Simulation summary

GaAs, doped with 10^17 cm⁻³ Mg, grown at 400 °C with anion share 0 by VASP (PBEsol) (remark: an upper limit) => log10 of the compensating charge per cm³ 12
Nb-doped WS2 (10^20.5 cm⁻³) grown at 1100 °C with an anion share of 0.9 by HSE06 defect energies with mass action (remark: an upper limit) => log10 of the compensating charge per cm³ 12
CuGaO2–CuScO2 alloy (35% CuScO2) doped with Na to 10^16 cm⁻³, grown at 950 °C, anion share 0.5, copper share 0.6 and a hydrogen partial pressure of 10^0 bar, with a post-growth anneal at 500 °C by our DFT code (r2SCAN) (remark: hydrogen from H2 or its compound with the anion, whichever gives it the lower chemical potential) => log10 of the compensating charge per cm³ 15.32
MgTe doped to 10^19.4 cm⁻³ with sodium and grown at 300 °C in 10^0 bar of hydrogen with the anion chemical potential a fraction 0.31 of the way from the anion-poor to the anion-rich limit by VASP (PBEsol with hybrid band edges) => log10 of the compensating charge per cm³ 17.38, supersaturation 0.150 eV